Simulation summary

Compound & Symmetry & System & Theory & Result \\
\hline
BO$_4$Ta & I4$_1$/amd & - & PBEsol, harmonic & ratio of the lowest phonon gap's upper edge to its lower (1 if there is no gap) by PBEsol 1.04; zero-point energy by PBEsol 99.6 meV per atom; vibrational entropy at 298 K by PBEsol 72.6 J/(mol K); harmonic heat capacity at 298 K by PBEsol 90.0 J/(mol K) \\
Be$_4$MnNi$_3$ & I4/mmm & element: Be & PBEsol, harmonic & ratio of the lowest phonon gap's upper edge to its lower (1 if there is no gap) by PBEsol 1.66; zero-point energy by PBEsol 65.2 meV per atom; vibrational entropy at 298 K by PBEsol 144.8 J/(mol K); mean frequency of Be's vibrations by PBEsol 482 cm⁻¹; mean force constant of Be by PBEsol 128 N/m; root-mean-square displacement of Be along one axis at 0 K by PBEsol 0.0652 Å \\